[r2SCAN+rVV10] CsK2MoS4 (Fmm2): magnetic moment per atom = 0.00 Bohr magnetons per atom